First-principles data

LDA run on KYF4 (R-3m, no. 166) finished: volume of the unit cell (hexagonal axes, 18 atoms) = 265.3 Å³, volume per atom = 14.74 Å³
PET-MAD-S 1.6 (machine-learned potential) run on TiWPt2Al4 (Pmm2, no. 25) finished: unit cell volume = 121.5 Å³, number of formula units Z = 1